Formula	Space group	Case	Theory	n-type complexity factor Nv*K* at 900 K and n = 10¹⁹ cm⁻³	n-type PF_best/PF_worst at 900 K and the optimal doping for the best axis	Fermi surface complexity factor at a hole concentration of 10¹⁹ cm⁻³ and 900 K	Thermoelectric power factor (PF) anisotropy ratio, best/worst axis, with hole doping optimised for the best axis (T = 900 K)
Ni2Tl2O7	Fd-3m	temperature: 900, doping: 19	r²SCAN+U	1.7	1.0	1.1	1.0